Simulation summary

zinc-blende beryllium selenide by PBEsol -> conventional cell volume 134.9 Å³, number of atoms in the cell 8, volume per atom 16.87 Å³